Computed values

V6Fe4Al2B (space group Fd-3m) by DFT (PBE) -> magnetic moment per formula unit 0.00 μB
Fe8WTaSc2 (space group P3m1) by DFT (r2SCAN) -> total spin moment 16.07 μB/formula unit
W2ZnCuO8 (space group P-1) by r2SCAN+U (remark: the magnetic order is undecided) -> magnetic moment 1.00 μB/formula unit
zinc-blende FeN (space group F-43m) by DFT (PBEsol) -> total magnetic moment per formula unit 0.00 μB
Ag2Se (space group P21/c) by DFT (r2SCAN) -> magnetic moment 0.00 μB/formula unit
Ga2CuBa8 (space group C2/m) by DFT (r2SCAN) -> total magnetic moment 0.00 μB per formula unit
tetragonal Mo2N by r2SCAN+rVV10 -> total magnetic moment 0.00 μB/formula unit
Ni2ErB2 (space group C2/c) by DFT (r2SCAN) (remark: 4f moments left out) -> magnetic moment 0.00 μB per formula unit
CoPSiO (space group Pmc21) by vdW-DF2 (remark: another spin order may be lower) -> magnetic moment 1.38 μB/formula unit
Cr7NiNd8O24 (space group P-1) by r2SCAN+U (remark: 4f moments left out) -> total spin moment 4.0 μB per formula unit
AlAg2Mg2 (space group I4mm) by DFT (r2SCAN) -> total spin moment 0.00 μB per formula unit
AuAgTe2Se2 (space group P2/c) by r2SCAN+rVV10 -> magnetic moment 0.00 μB per formula unit